| Crystal | Space group | System | Theory | Remark | Result |
|---|---|---|---|---|---|
| NdNi2As2 | P4/nmm | - | r²SCAN | - | states at the Fermi level per eV per atom of its element (Nd 5d) 0.30; states at the Fermi level per eV per atom of its element (Ni 3d) 0.43; states at the Fermi level per eV per atom of its element (As 4s) 0.021; states at the Fermi level per eV per atom of its element (As 4p) 0.21 |
| Y10Al3Bi3 | P-62m, no. 189 | - | r²SCAN | - | mean Bader charge (Y) 1.30 e; mean Bader charge (Al) -2.26 e; mean Bader charge (Bi) -1.98 e |
| Y2Zn16In | R3m, no. 160 | - | r²SCAN | - | states at the Fermi level per eV per atom of its element (Y 4d) 0.53; states at the Fermi level per eV per atom of its element (Zn 3d) 0.005; states at the Fermi level per eV per atom of its element (In 5s) 0.022; states at the Fermi level per eV per atom of its element (In 5p) 0.19 |
| CdZn2Se3 | Cc | holes | HSE06 with spin–orbit coupling | - | Seebeck coefficient at 300 K (doping 1e+18 per cm³) 494 μV/K; Seebeck coefficient at 300 K (doping 1e+19 per cm³) 299 μV/K; Seebeck coefficient at 300 K (doping 1e+20 per cm³) 131 μV/K; Seebeck coefficient at 300 K (doping 1e+21 per cm³) 45 μV/K |
| Tl3AgTe2 | P21/c, no. 14 | - | r2SCAN+rVV10 shifted to the HSE06 gap | - | calculated onset above band gap 0.35 eV; onset of direct absorption at 10 per μm 1.61 eV; direct absorption at 589 nm 33 per μm; efficiency of an ideal solar cell 0.5 μm thick by direct absorption 21.5 % |
| Pt9Zn2Ga | P4/mmm, no. 123 | - | r²SCAN | - | resistivity times mean free path along worst axis 10.8 ×10⁻¹⁶ Ω m² |
| Y2HfZrAs4 | P2/m, no. 10 | - | r²SCAN | - | elastic constant (C46) 29.7 GPa |
| KBiP2S6 | P21 | electrons | HSE06 with spin–orbit coupling | - | Seebeck coefficient at 900 K (doping 1e+18 per cm³) -719 μV/K; Seebeck coefficient at 900 K (doping 1e+19 per cm³) -520 μV/K; Seebeck coefficient at 900 K (doping 1e+20 per cm³) -321 μV/K; Seebeck coefficient at 900 K (doping 1e+21 per cm³) -116 μV/K |
| ScHfZr2N | P4/mmm, no. 123 | - | MS2 | doubtful: it includes the strain energy of another functional's geometry | formation energy -0.7 eV/atom |
| K2AgPu3O12 | C2/m, no. 12 | - | r²SCAN | - | formation energy -2.2 eV/atom |
| yttrium scandium aluminum garnet (Y3Sc2Al3O12) | Ia-3d, no. 230 | - | BLYP | - | formation energy -3.6 eV/atom |
| Zr4ZnAl | I422, no. 97 | - | r²SCAN | - | states at the Fermi level per eV per atom of its element (Zr 4d) 0.78; states at the Fermi level per eV per atom of its element (Zn 3d) 0.013; states at the Fermi level per eV per atom of its element (Al 3p) 0.26 |